[r2SCAN+rVV10] GaS/HfNI bilayer: areal binding energy = 14.1 meV Å⁻², d_interlayer = 3.69 Å, interfacial dipole step ΔV = 0.0258 eV